Simulation summary

1. InxGa1−xAs (x = 0.875)/GaAs1−xSbx (x = 0.875) interface (substrate: InAs(001)): HSE06 with spin–orbit coupling conduction band step from In0.875Ga0.125As to GaAs0.125Sb0.875 0.732 eV, valence band step from GaAs0.125Sb0.875 to In0.875Ga0.125As -0.502 eV, theoretical E_g(In0.875Ga0.125As) 0.256 eV, theoretical E_g(GaAs0.125Sb0.875) 0.487 eV
2. Ba4N2HCl (space group R-3m): DFT (r2SCAN) static k value 54.8
3. NdZnAsO (space group P4/nmm), (102) surface: DFT (r2SCAN) surface energy 0.73 J m-2
4. monoclinic AlNb2Ru6Ti3 (space group C2/m, no. 12): revTPSS (remark: doubtful: it includes the strain energy of another functional's geometry) enthalpy of formation -0.63 eV per atom
5. TbSF (space group P4/nmm): r2SCAN with spin–orbit coupling intrinsic carrier concentration at 900 K 2.7e+15 cm^-3
6. orthorhombic LiNb2O5 (space group Cmcm, no. 63): DFT (r2SCAN) shear modulus 50 GPa, Young's modulus (Y) 134 GPa
7. Ba3V2O8 (space group R-3m), Si on V's site: r2SCAN with HSE06 band edges emission bandwidth at 300 K for electron capture by a center of charge 0 0.60 eV
8. La2Au4Ga3Sb (space group P-4m2), neutral Ga interstitial, 30-atom cell, from the pure elements: SevenNet-l3i5 (machine-learned potential) (remark: doubtful: it relaxed to a cell whose proportions differ from the given one's by over 8%) defect formation energy 1.04 eV
9. BaxPb1−xTiO3 (x = 0.381) (space group P4mm, no. 99), randomly mixed alloy: hybrid DFT (HSE06) gaps to the conduction edge at other points (Z) 3.32 eV
10. tetragonal ordered W0.5Mo2.5Al (space group P-4m2, no. 115): DFT (r2SCAN) unit-cell edge length a 4.939 Å, lattice parameter c 4.974 Å, ρ_calc 9.820 g/cc, average nearest-neighbour interatomic distance 2.545 Å
11. cubic K3Sb: r2SCAN+rVV10 n-type DOS effective mass 0.17 mₑ, effective density of states at the conduction band edge at 300 K 1.8e+18 cm^-3, energy offset of the second conduction band from the first 1.73 eV, hole effective mass m_p* 4.3 mₑ, hole DOS effective mass 16 mₑ, effective density of states at the valence band edge at 300 K 1.6e+21 cm^-3
12. Ni(111)/rock salt-structured CaO(110) stack: r2SCAN+rVV10 with HSE06 band edges n-type Schottky barrier 2.37 eV